Simulation summary

According to HSE06 hybrid DFT, LiMnP (space group P4/nmm, No. 129) has a cell volume (Z = 2) of 102.0 Å³ and a volume per atom of 17.00 Å³.

At the r2SCAN meta-GGA level, Mg2Pd3P (space group R-3m) shows a cell volume (hexagonal axes) of 284.6 Å³ and a number of atoms in the cell of 18.